Calculations on Mg$_3$CdSe$_3$Te in R3m with revTPSS yield a unit cell volume (hexagonal axes) of 691.7 Å³ and a number of formula units Z of 3.
With rigid-ion Morse (force field), we obtain for SnTiSi$_2$O$_8$ in P3m1 a unit cell volume (Z = 1) of 254.9 Å³.